| crystal | space group | method | result |
|---|---|---|---|
| ThCdAsN | R-3m, #166 | DFT (r2SCAN) | number of electrons in occupied 6d states per Th atom 1.8; Th 6d-band center vs. VBM (occupied states) -3.06 eV; number of electrons in occupied 5f states per Th atom 0.6; Th 5f-band center vs. VBM (occupied states) -1.96 eV; number of electrons in occupied 4d states per Cd atom 10; Cd 4d-band center vs. VBM (occupied states) -8.98 eV |
| ZrNiAs | P63/mmc, #194 | DFT (r2SCAN) | number of electrons in occupied 4d states per Zr atom 3.2; DOS-weighted average of E − EF over occupied Zr 4d states -2.62 eV; number of electrons in occupied 3d states per Ni atom 8.8; DOS-weighted average of E − EF over occupied Ni 3d states -2.35 eV; number of electrons in occupied 4s states per As atom 1.5; DOS-weighted average of E − EF over occupied As 4s states -12.44 eV |
| PtC10N2H8Cl4 (tetrachloro(2,2'-bipyridine)platinum(IV)) | P-1, #2 | r2SCAN+rVV10 | number of electrons in occupied 2p states per C atom 2.7; C 2p-band center vs. VBM (occupied states) -5.70 eV; number of electrons in occupied 3p states per Cl atom 5.3; Cl 3p-band center vs. VBM (occupied states) -2.90 eV |
| InGeF3 | Cm | r2SCAN+rVV10 | number of electrons in occupied 4p states per Ge atom 1.0; Ge 4p-band center vs. VBM (occupied states) -4.29 eV; number of electrons in occupied 2p states per F atom 5.6; F 2p-band center vs. VBM (occupied states) -5.09 eV |
| CN5S5O3F | P-1, #2 | r2SCAN+rVV10 | number of electrons in occupied 2p states per O atom 4.7; O 2p-band center vs. VBM (occupied states) -3.44 eV; number of electrons in occupied 2p states per F atom 5.4; F 2p-band center vs. VBM (occupied states) -5.77 eV |
| RaU(PO4)2 | C2/c, #15 | r2SCAN+U | number of electrons in occupied 2p states per O atom 5.0; O 2p-band center vs. VBM (occupied states) -3.95 eV |
| SrSeS2 | C2/c | r2SCAN+rVV10 | number of electrons in occupied 4p states per Se atom 4.0; number of electrons in occupied 3p states per S atom 4.8; S 3p-band center vs. VBM (occupied states) -2.72 eV |
| Cs2LiIr(CN)6 | Fm-3m, #225 | DFT (r2SCAN) | number of electrons in occupied 5p states per Cs atom 6.0; Cs 5p-band center vs. VBM (occupied states) -6.66 eV; number of electrons in occupied 5d states per Ir atom 7.5; Ir 5d-band center vs. VBM (occupied states) -2.84 eV; number of electrons in occupied 2p states per C atom 2.6; C 2p-band center vs. VBM (occupied states) -2.94 eV |